Calculated properties

formula & space group & method & result \\
\hline
La$_4$Bi$_2$O$_9$(110) surface & P1 & r²SCAN & surface energy 0.59 J/m² \\
YFe$_2$Co$_2$ & I4/mmm & r²SCAN & site moments (Y) -0.26 μB; site moments (Fe) 2.81 μB; site moments (Co) 1.60 μB \\